{"compound": "SbAsF8", "space_group": "P21/m", "method": "r2SCAN+rVV10 shifted to the HSE06 gap", "refractive index at long wavelengths": 1.52, "electronic permittivity": 2.31, "refractive index at 589 nm": 1.54, "birefringence at long wavelengths": 0.066, "birefringence at 589 nm": 0.075, "Abbe number": 47}
{"compound": "KReF8", "space_group": "P4/nmm", "method": "r2SCAN shifted to the HSE06 gap", "refractive index at long wavelengths": 1.69, "electronic permittivity": 2.86, "refractive index at 589 nm": 1.72, "birefringence at long wavelengths": 0.047, "birefringence at 589 nm": 0.048, "Abbe number": 28}
{"compound": "Al2 Ba1 Ge1 S6", "space_group": "P1", "method": "r2SCAN shifted to the HSE06 gap", "refractive index at long wavelengths": 2.22, "electronic permittivity": 4.95, "refractive index at 589 nm": 2.31, "birefringence at long wavelengths": 0.044, "birefringence at 589 nm": 0.053, "Abbe number": 20}
{"compound": "C2 Ca1 O6 Sr1", "space_group": "Pmc21", "method": "r2SCAN shifted to the HSE06 gap", "refractive index at long wavelengths": 1.64, "electronic permittivity": 2.69, "refractive index at 589 nm": 1.65, "birefringence at long wavelengths": 0.120, "birefringence at 589 nm": 0.127, "Abbe number": 68}
{"compound": "Cl1 F2 H1 Sr1", "space_group": "P21/m", "method": "r2SCAN shifted to the HSE06 gap", "refractive index at long wavelengths": 1.61, "electronic permittivity": 2.58, "refractive index at 589 nm": 1.62, "birefringence at long wavelengths": 0.059, "birefringence at 589 nm": 0.061, "Abbe number": 64}
{"compound": "Be1 F6 K1 Sc1", "space_group": "P21/m", "method": "r2SCAN shifted to the HSE06 gap", "refractive index at long wavelengths": 1.47, "electronic permittivity": 2.17, "refractive index at 589 nm": 1.48, "birefringence at long wavelengths": 0.022, "birefringence at 589 nm": 0.023, "Abbe number": 96}
{"compound": "Al1 Cd1 Cs1 F6", "space_group": "Imma", "method": "r2SCAN shifted to the HSE06 gap", "refractive index at long wavelengths": 1.46, "electronic permittivity": 2.14, "refractive index at 589 nm": 1.47, "birefringence at long wavelengths": 0.005, "birefringence at 589 nm": 0.006, "Abbe number": 92}
{"compound": "C6H8ClNO", "space_group": "P21/c", "method": "r2SCAN+rVV10 shifted to the HSE06 gap", "refractive index at long wavelengths": 1.73, "electronic permittivity": 3.01, "refractive index at 589 nm": 1.77, "birefringence at long wavelengths": 0.221, "birefringence at 589 nm": 0.248, "Abbe number": 27}
{"compound": "Cs3 K1 N2 O6", "space_group": "P-3m1", "method": "r2SCAN shifted to the HSE06 gap", "refractive index at long wavelengths": 1.62, "electronic permittivity": 2.63, "refractive index at 589 nm": 1.65, "birefringence at long wavelengths": 0.094, "birefringence at 589 nm": 0.092, "Abbe number": 20}
{"compound": "C12H11ClN4O2", "space_group": "P-1", "method": "r2SCAN+rVV10 shifted to the HSE06 gap", "refractive index at long wavelengths": 1.81, "electronic permittivity": 3.28, "refractive index at 589 nm": 1.88, "birefringence at long wavelengths": 0.578, "birefringence at 589 nm": 0.706, "Abbe number": 13}
{"compound": "Cl6 Mn1 Nb1", "space_group": "C2/c", "method": "r2SCAN+U+rVV10 shifted to the HSE06 gap", "refractive index at long wavelengths": 2.01, "electronic permittivity": 4.03, "refractive index at 589 nm": 1.77, "birefringence at long wavelengths": 0.133, "birefringence at 589 nm": 0.348, "onset of direct absorption at 1 per μm [eV]": 1.64}
{"compound": "Cs1 Pm1 S3 Sn1", "space_group": "P21/m", "method": "r2SCAN+rVV10 shifted to the HSE06 gap", "refractive index at long wavelengths": 2.41, "electronic permittivity": 5.82, "refractive index at 589 nm": 2.61, "birefringence at long wavelengths": 0.348, "birefringence at 589 nm": 0.710, "onset of direct absorption at 1 per μm [eV]": 1.84}
{"compound": "LuCuO3", "space_group": "Pnma", "method": "r2SCAN shifted to the HSE06 gap", "refractive index at long wavelengths": 2.77, "electronic permittivity": 7.65, "refractive index at 589 nm": 3.78, "birefringence at long wavelengths": 0.211, "birefringence at 589 nm": 0.792, "onset of direct absorption at 1 per μm [eV]": 1.89}
{"compound": "Cs2PbICl3", "space_group": "I4mm", "method": "r2SCAN+rVV10 shifted to the HSE06 gap", "refractive index at long wavelengths": 1.85, "electronic permittivity": 3.41, "refractive index at 589 nm": 1.92, "birefringence at long wavelengths": 0.027, "birefringence at 589 nm": 0.019, "Abbe number": 15}
{"compound": "Be2 Cl8 Np1 Tl1", "space_group": "R-3", "method": "r2SCAN+rVV10 shifted to the HSE06 gap", "refractive index at long wavelengths": 1.79, "electronic permittivity": 3.21, "refractive index at 589 nm": 1.82, "birefringence at long wavelengths": 0.018, "birefringence at 589 nm": 0.021, "Abbe number": 42}
{"compound": "Ag1 Bi4 F13", "space_group": "I-4", "method": "r2SCAN shifted to the HSE06 gap+SOC", "refractive index at long wavelengths": 1.82, "electronic permittivity": 3.31, "refractive index at 589 nm": 1.85, "birefringence at long wavelengths": 0.014, "birefringence at 589 nm": 0.017, "Abbe number": 39}
{"compound": "C6 Cs2 K1 N6 Rh1", "space_group": "P21/c", "method": "r2SCAN shifted to the HSE06 gap", "refractive index at long wavelengths": 1.60, "electronic permittivity": 2.57, "refractive index at 589 nm": 1.62, "birefringence at long wavelengths": 0.008, "birefringence at 589 nm": 0.008, "Abbe number": 47}
{"compound": "O8 S2 V1", "space_group": "P1", "method": "r2SCAN+U shifted to the HSE06 gap", "refractive index at long wavelengths": 1.93, "electronic permittivity": 3.74, "refractive index at 589 nm": 2.08, "birefringence at long wavelengths": 0.127, "birefringence at 589 nm": 0.175, "onset of direct absorption at 1 per μm [eV]": 2.42}
{"compound": "Li1 Pt1 Sn1 Y1", "space_group": "F-43m", "method": "r2SCAN shifted to the HSE06 gap", "refractive index at long wavelengths": 4.16, "electronic permittivity": 17.3, "refractive index at 589 nm": 5.11, "onset of direct absorption at 1 per μm [eV]": 1.63, "computed onset above band gap [eV]": 0.66, "onset of direct absorption at 10 per μm [eV]": 1.64}
{"compound": "C11H10Cl2N2O4", "space_group": "P-1", "method": "r2SCAN+rVV10 shifted to the HSE06 gap", "refractive index at long wavelengths": 1.81, "electronic permittivity": 3.29, "refractive index at 589 nm": 1.91, "birefringence at long wavelengths": 0.561, "birefringence at 589 nm": 0.740, "onset of direct absorption at 1 per μm [eV]": 3.25}
{"compound": "Ag1 Ba1 Br1 Te1", "space_group": "P4/nmm", "method": "r2SCAN+rVV10 shifted to the HSE06 gap", "refractive index at long wavelengths": 2.52, "electronic permittivity": 6.33, "refractive index at 589 nm": 2.76, "birefringence at long wavelengths": 0.165, "birefringence at 589 nm": 0.248, "onset of direct absorption at 1 per μm [eV]": 2.62}
{"compound": "In1 Li1 Mg1 O3", "space_group": "Imm2", "method": "r2SCAN shifted to the HSE06 gap", "refractive index at long wavelengths": 1.85, "electronic permittivity": 3.41, "refractive index at 589 nm": 1.88, "birefringence at long wavelengths": 0.002, "birefringence at 589 nm": 0.004, "Abbe number": 38}
{"compound": "La2OS2", "space_group": "Cmc21", "method": "r2SCAN shifted to the HSE06 gap", "refractive index at long wavelengths": 2.34, "electronic permittivity": 5.49, "refractive index at 589 nm": 2.46, "birefringence at long wavelengths": 0.052, "birefringence at 589 nm": 0.051, "Abbe number": 16}
{"compound": "Ba1 Np1 O6 V1", "space_group": "P312", "method": "r2SCAN shifted to the HSE06 gap", "refractive index at long wavelengths": 2.16, "electronic permittivity": 4.66, "refractive index at 589 nm": 2.31, "birefringence at long wavelengths": 0.327, "birefringence at 589 nm": 0.472, "onset of direct absorption at 1 per μm [eV]": 2.59}